Ti5CN4 (space group R-3m, #166) | DFT (r2SCAN) | phonon entropy S_ph(50 K) 2 J/(mol K) | phonon entropy S_ph(100 K) 20 J/(mol K) | phonon entropy S_ph(200 K) 83 J/(mol K) | phonon entropy S_ph(298 K) 146 J/(mol K) | phonon entropy S_ph(600 K) 292 J/(mol K) | phonon entropy S_ph(1000 K) 412 J/(mol K)